DFT results

formula  symmetry  case  method  wavenumber of the lowest-lying optical phonon at the Brillouin zone centre (negative if imaginary) [cm^-1]
HfSeTe  #156  under 4.5 GPa pressure  optB88-vdW  98.38
NiCo₂GeSi₂  #99  cell parameters taken from RuCo₂GeSi₂  PET-OMat-S (machine-learned potential)  45.13